orthorhombic FrHfKO3 in Cmcm, #63 by r2SCAN meta-GGA => nearest neighbours (Hf–O) 1.91 Å, nearest neighbours (K–O) 2.66 Å, nearest neighbours (Fr–O) 3.08 Å